According to PBEsol, SrPbHf2O6 in #44 has a cell volume V (20 atoms) of 272.6 Å³.
According to PBE, Tb2CoAl in #185 has a cell volume V of 509.0 Å³ and a number of atoms in the cell of 24.
At the r2SCAN+rVV10 level, BaAu2SbAs in #11 shows a cell volume V of 244.8 Å³, a number of atoms in the cell of 10 and a volume per atom of 24.48 Å³.
At the HSE06 level, Rb2CuGaF6 in Fm-3m shows a cell volume V of 597.6 Å³ and a number of formula units Z of 4.
According to PBEsol, Rb2NaAgTiSe4 in C222 has a cell volume V (Z = 2) of 547.7 Å³.
At the PBEsol level, VSe (vanadium monoselenide) in #63 shows a cell volume V (Z = 4) of 134.4 Å³.
At the r2SCAN level, RhPuF6 in #148 shows a cell volume V (hexagonal axes) of 362.2 Å³ and a number of formula units Z of 3.
According to r2SCAN+D3(BJ), SOCl2 (sulfurous dichloride) in #11 has a cell volume V of 191.2 Å³ and a number of atoms in the cell of 8.